{"compound": "tetragonal KSrN4", "space_group": "I41/amd", "method": "r2SCAN+rVV10", "unit cell volume (24 atoms) [Å³]": 386.6, "volume per atom [Å³]": 16.11}
{"compound": "cubic Y3Ni6In2", "space_group": "Im-3m", "method": "DFT-r2SCAN", "conventional cell volume [Å³]": 756.4, "number of atoms in the cell": 44}